Computed values

formula, space group, system, theory, remark, result
tetragonal AlCu₃Pt₁₂, P4/mmm, -, DFT (r2SCAN), -, lightness (L*) 87; redness (a*) 0.00; colour coordinate b* 5; chroma C* 5
Pd5AlI2, I4/mmm, "(001) surface, ending in I over 2 Pd", r2SCAN+rVV10, -, cleavage energy per unit area 25.1 meV/Å²; directionally averaged tensile surface stress 0.2 N/m
Cu2HgSiSe2S2, Fmm2, -, DFT (r2SCAN), -, vibrational Helmholtz free energy at 50 K 33 meV atom⁻¹; vibrational Helmholtz free energy at 100 K 28 meV atom⁻¹; vibrational Helmholtz free energy at 200 K 7 meV atom⁻¹; vibrational Helmholtz free energy at 298 K -25 meV atom⁻¹; vibrational Helmholtz free energy at 600 K -164 meV atom⁻¹; vibrational Helmholtz free energy at 1000 K -408 meV atom⁻¹
trigonal CoFe₄V, P3m1, "double counting: fixed, bands: pbesol, kelvin: 600", "PBEsol+DMFT at 600 K with a fixed double counting, paramagnetic", -, energy gap from paramagnetic DMFT 0.0 eV; largest dynamically screened local magnetic moment along a single axis in the paramagnetic phase (DMFT) 1.95 μ_B; largest unscreened (instantaneous) local moment along one axis within DMFT 2.44 μ_B
rhombohedral Mg₂SeTe, R3m, -, DFT (LDA), -, computed E_gap 1.54 eV
orthorhombic Ca₂BiO₆As, Cmc2₁, interstitial O (Oᵢ), hybrid DFT (HSE06), further charges may be stable, donor level (0/+) above E_v 0.47 eV; donor level (0/+) below E_c 4.05 eV; transition level (2-/0) above E_v 1.89 eV; transition level (2-/0) below E_c 2.64 eV
monoclinic VP₄O₁₂, C2/c, -, r2SCAN+U, -, closest P–O contact distance 1.45 Å; closest V–O contact distance 1.85 Å
rhombohedral Sb₂Se₂Te, R3m, "S incorporated on the Se sublattice (S_Se) (6-fold site), 1 out of 14", PBEsol+D3(BJ), doubtful: it includes the strain energy of another functional's geometry, substitution energy -0.19 eV
monoclinic In₂Si₂O₇, C2/m, -, r2SCAN+rVV10, -, shear modulus 69 GPa; elastic modulus (E) 183 GPa
La₃Mo on top of amorphous SiO₂, -, -, r2SCAN with HSE06 band edges, a learned potential made the glass; doubtful, Schottky barrier Φ_p 6.037 eV
LaMg3Ga2, C2/m, -, DFT (r2SCAN), -, elastic modulus c46 6.3 GPa
orthorhombic Nb₃CuKO₉, Pnc2, -, r2SCAN+U, -, bulk modulus K 145 GPa
hexagonal GaV₂C, P6₃/mmc, under biaxial strain of -1% in the (0001) plane, TASK, -, computed E_gap 0.00 eV
Y3Ag, Pnma, -, DFT (r2SCAN), -, D_calc 5.34 g/cc; decomposition energy ΔE_d (compound minus competing phases) 33 meV atom⁻¹; atomisation energy per atom 3.94 eV per atom; density of states at the Fermi level 0.64 per eV per atom
orthorhombic TiZrAs, Pnma, -, DFT (r2SCAN), -, computed E_gap 0.00 eV
orthorhombic AlGa₂Rh₅, Pbam, -, DFT (r2SCAN), -, lightness (L*) 83; redness (a*) -1; colour coordinate b* 2; chroma C* 2